Computed values

formula, symmetry, method, compression modulus [GPa]
MgFe4, I4/m, DFT-r2SCAN, 115